Simulation summary

- Nb12Sn3Sb (space group Pmmm), Mössbauer signal from 119Sn nuclei: DFT (r2SCAN) mean isomer shift δ with respect to CaSnO3 or SnO2 1.39 mm/s
- Ba2MgIn3Sn4 (space group P-4m2), Mössbauer signal from 119Sn nuclei: DFT (r2SCAN) mean isomer shift δ with respect to CaSnO3 or SnO2 2.19 mm/s
- Mg3Sn5 (space group P4/mmm), Mössbauer signal from 119Sn nuclei: DFT (r2SCAN) mean isomer shift δ with respect to CaSnO3 or SnO2 2.68 mm/s
- Sc3NbSn2C2 (space group P3m1), Mössbauer signal from 119Sn nuclei: DFT (r2SCAN) mean isomer shift δ with respect to CaSnO3 or SnO2 2.16 mm/s
- LaCu2Sn2 (space group P21/m), Mössbauer signal from 119Sn nuclei: DFT (r2SCAN) mean isomer shift δ with respect to CaSnO3 or SnO2 1.82 mm/s
- SrRuPdSn2 (space group P4/nmm), 119Sn Mössbauer spectrum: DFT (r2SCAN) mean isomer shift δ with respect to CaSnO3 or SnO2 1.77 mm/s
- Mg4Ni3Sn8 (space group P-4m2), 119Sn Mössbauer spectrum: DFT (r2SCAN) mean isomer shift δ with respect to CaSnO3 or SnO2 2.30 mm/s
- Ba2Mg4Sn3Sb (space group P-4m2), Mössbauer signal from 119Sn nuclei: DFT (r2SCAN) mean isomer shift δ with respect to CaSnO3 or SnO2 1.97 mm/s